Computed values

LiNbO3-type FeScO3 by r2SCAN+U => CV at 50 K 7.5 J/(mol K), CV at 100 K 31.0 J/(mol K), CV at 200 K 74.0 J/(mol K), CV at 298 K 95.5 J/(mol K), CV at 600 K 116.0 J/(mol K), CV at 1000 K 121.5 J/(mol K)
Al5C3N (No. 186) by r2SCAN => CV at 50 K 5.4 J/(mol K), CV at 100 K 35.1 J/(mol K), CV at 200 K 100.8 J/(mol K), CV at 298 K 144.9 J/(mol K), CV at 600 K 198.0 J/(mol K), CV at 1000 K 214.2 J/(mol K)
BiGaAlSe4 (No. 126) by r2SCAN+rVV10 => CV at 50 K 65.1 J/(mol K), CV at 100 K 114.8 J/(mol K), CV at 200 K 151.9 J/(mol K), CV at 298 K 163.1 J/(mol K), CV at 600 K 171.5 J/(mol K), CV at 1000 K 173.6 J/(mol K)
ScFe2Si2 (Pbcm) by r2SCAN => CV at 50 K 9.5 J/(mol K), CV at 100 K 45.5 J/(mol K), CV at 200 K 90.5 J/(mol K), CV at 298 K 107.0 J/(mol K), CV at 600 K 120.0 J/(mol K), CV at 1000 K 123.0 J/(mol K)
SrRuO4 (No. 88) by r2SCAN => CV at 50 K 30.6 J/(mol K), CV at 100 K 67.2 J/(mol K), CV at 200 K 101.4 J/(mol K), CV at 298 K 118.2 J/(mol K), CV at 600 K 138.6 J/(mol K), CV at 1000 K 145.2 J/(mol K)
Ga5P3Te3 (No. 25) by r2SCAN+rVV10 => CV at 50 K 82 J/(mol K), CV at 100 K 158 J/(mol K), CV at 200 K 228 J/(mol K), CV at 298 K 251 J/(mol K), CV at 600 K 268 J/(mol K), CV at 1000 K 272 J/(mol K)
RhS2O6F2 (No. 2) by r2SCAN+rVV10 => CV at 50 K 44 J/(mol K), CV at 100 K 88 J/(mol K), CV at 200 K 143 J/(mol K), CV at 298 K 179 J/(mol K), CV at 600 K 235 J/(mol K), CV at 1000 K 257 J/(mol K)
Ag6MgF8 (No. 148) by r2SCAN => CV at 50 K 129 J/(mol K), CV at 100 K 230 J/(mol K), CV at 200 K 315 J/(mol K), CV at 298 K 344 J/(mol K), CV at 600 K 366 J/(mol K), CV at 1000 K 370 J/(mol K)
PdSeO4 (C2/c) by r2SCAN => CV at 50 K 22.8 J/(mol K), CV at 100 K 49.8 J/(mol K), CV at 200 K 87.0 J/(mol K), CV at 298 K 109.2 J/(mol K), CV at 600 K 135.6 J/(mol K), CV at 1000 K 144.0 J/(mol K)
HfCuSi2 (No. 129) by r2SCAN => CV at 50 K 17.6 J/(mol K), CV at 100 K 48.8 J/(mol K), CV at 200 K 79.6 J/(mol K), CV at 298 K 89.6 J/(mol K), CV at 600 K 97.2 J/(mol K), CV at 1000 K 98.8 J/(mol K)
CuScSnS4 (No. 74) by r2SCAN => CV at 50 K 38.5 J/(mol K), CV at 100 K 91.7 J/(mol K), CV at 200 K 142.8 J/(mol K), CV at 298 K 158.9 J/(mol K), CV at 600 K 170.1 J/(mol K), CV at 1000 K 172.9 J/(mol K)
BaPb2IF5 (No. 129) by r2SCAN => CV at 50 K 85.5 J/(mol K), CV at 100 K 146.7 J/(mol K), CV at 200 K 195.3 J/(mol K), CV at 298 K 210.6 J/(mol K), CV at 600 K 220.5 J/(mol K), CV at 1000 K 223.2 J/(mol K)
Hf2N2S (No. 164) by r2SCAN => CV at 50 K 19.0 J/(mol K), CV at 100 K 48.0 J/(mol K), CV at 200 K 80.0 J/(mol K), CV at 298 K 97.5 J/(mol K), CV at 600 K 116.0 J/(mol K), CV at 1000 K 121.5 J/(mol K)
CsAuPSeS2 (No. 12) by r2SCAN+rVV10 => CV at 50 K 61.8 J/(mol K), CV at 100 K 91.2 J/(mol K), CV at 200 K 121.2 J/(mol K), CV at 298 K 133.8 J/(mol K), CV at 600 K 145.2 J/(mol K), CV at 1000 K 148.2 J/(mol K)
L12 HfIr3 by r2SCAN => CV at 50 K 32.4 J/(mol K), CV at 100 K 72.0 J/(mol K), CV at 200 K 91.6 J/(mol K), CV at 298 K 96.0 J/(mol K), CV at 600 K 98.8 J/(mol K), CV at 1000 K 99.6 J/(mol K)
KNdPdO3 (No. 12) by r2SCAN => CV at 50 K 28.2 J/(mol K), CV at 100 K 67.8 J/(mol K), CV at 200 K 109.2 J/(mol K), CV at 298 K 127.2 J/(mol K), CV at 600 K 142.8 J/(mol K), CV at 1000 K 147.0 J/(mol K)
K2NiF4-type SrLaCoO4 (No. 107) by r2SCAN+U => CV at 50 K 20.3 J/(mol K), CV at 100 K 61.6 J/(mol K), CV at 200 K 116.9 J/(mol K), CV at 298 K 142.1 J/(mol K), CV at 600 K 165.2 J/(mol K), CV at 1000 K 170.8 J/(mol K)
Na2CrO4 (No. 63) by r2SCAN => CV at 50 K 34.3 J/(mol K), CV at 100 K 72.8 J/(mol K), CV at 200 K 113.4 J/(mol K), CV at 298 K 133.7 J/(mol K), CV at 600 K 159.6 J/(mol K), CV at 1000 K 168.7 J/(mol K) [experimental value: heat capacity 142.13 J/(mol K) (298 K)]
Ti5Ge4 (Pnma) by r2SCAN => CV at 50 K 36.0 J/(mol K), CV at 100 K 113.4 J/(mol K), CV at 200 K 183.6 J/(mol K), CV at 298 K 204.3 J/(mol K), CV at 600 K 219.6 J/(mol K), CV at 1000 K 222.3 J/(mol K)
Cu2CdSnTe2Se2 (No. 42) by r2SCAN+rVV10 => CV at 50 K 88.0 J/(mol K), CV at 100 K 150.4 J/(mol K), CV at 200 K 184.8 J/(mol K), CV at 298 K 192.8 J/(mol K), CV at 600 K 197.6 J/(mol K), CV at 1000 K 199.2 J/(mol K)
Y5N (No. 166) by r2SCAN => CV at 50 K 51.0 J/(mol K), CV at 100 K 99.6 J/(mol K), CV at 200 K 131.4 J/(mol K), CV at 298 K 140.4 J/(mol K), CV at 600 K 147.0 J/(mol K), CV at 1000 K 148.8 J/(mol K)
Ca2ZnAsN (No. 11) by r2SCAN => CV at 50 K 27.0 J/(mol K), CV at 100 K 66.0 J/(mol K), CV at 200 K 100.0 J/(mol K), CV at 298 K 111.5 J/(mol K), CV at 600 K 121.0 J/(mol K), CV at 1000 K 123.5 J/(mol K)
CrPTeS3 (No. 12) by r2SCAN+rVV10 => CV at 50 K 34.2 J/(mol K), CV at 100 K 73.2 J/(mol K), CV at 200 K 113.4 J/(mol K), CV at 298 K 130.2 J/(mol K), CV at 600 K 144.0 J/(mol K), CV at 1000 K 147.6 J/(mol K)
KNiGa2(PO4)3·2H2O (C2/c) by r2SCAN+U => CV at 50 K 65 J/(mol K), CV at 100 K 162 J/(mol K), CV at 200 K 295 J/(mol K), CV at 298 K 380 J/(mol K), CV at 600 K 505 J/(mol K), CV at 1000 K 560 J/(mol K)
C12H8MnN10 (No. 2) by r2SCAN+rVV10 => CV at 50 K 99 J/(mol K), CV at 100 K 183 J/(mol K), CV at 200 K 276 J/(mol K), CV at 298 K 350 J/(mol K), CV at 600 K 524 J/(mol K), CV at 1000 K 632 J/(mol K)
Cs4RuO4 (C2/m) by r2SCAN+rVV10 => CV at 50 K 92.7 J/(mol K), CV at 100 K 141.3 J/(mol K), CV at 200 K 180.9 J/(mol K), CV at 298 K 198.9 J/(mol K), CV at 600 K 216.9 J/(mol K), CV at 1000 K 221.4 J/(mol K)
CaVP2O7 (No. 2) by r2SCAN+U => CV at 50 K 23 J/(mol K), CV at 100 K 70 J/(mol K), CV at 200 K 140 J/(mol K), CV at 298 K 179 J/(mol K), CV at 600 K 236 J/(mol K), CV at 1000 K 258 J/(mol K)
Ca3ZnMnO6 (R-3c) by r2SCAN+U => CV at 50 K 24 J/(mol K), CV at 100 K 88 J/(mol K), CV at 200 K 177 J/(mol K), CV at 298 K 219 J/(mol K), CV at 600 K 258 J/(mol K), CV at 1000 K 268 J/(mol K)
SnO (No. 31) by r2SCAN+rVV10 => CV at 50 K 12.8 J/(mol K), CV at 100 K 23.6 J/(mol K), CV at 200 K 36.4 J/(mol K), CV at 298 K 42.4 J/(mol K), CV at 600 K 47.8 J/(mol K), CV at 1000 K 49.0 J/(mol K) [experimental value: SnO (tetragonal, P4/nmm): heat capacity 44.3 J/(mol K) (298 K)]
Mo (No. 229) by r2SCAN => CV at 50 K 3.8 J/(mol K), CV at 100 K 13.7 J/(mol K), CV at 200 K 21.2 J/(mol K), CV at 298 K 23.1 J/(mol K), CV at 600 K 24.5 J/(mol K), CV at 1000 K 24.8 J/(mol K) [experimental value: heat capacity 24.1 J/(mol K) (bcc, 293 K)]
AmAsO4 (No. 88) by r2SCAN => CV at 50 K 21.0 J/(mol K), CV at 100 K 50.4 J/(mol K), CV at 200 K 90.0 J/(mol K), CV at 298 K 111.6 J/(mol K), CV at 600 K 136.8 J/(mol K), CV at 1000 K 144.6 J/(mol K)
PdRhO2 delafossite by r2SCAN => CV at 50 K 13.2 J/(mol K), CV at 100 K 31.2 J/(mol K), CV at 200 K 56.8 J/(mol K), CV at 298 K 73.2 J/(mol K), CV at 600 K 91.6 J/(mol K), CV at 1000 K 96.8 J/(mol K)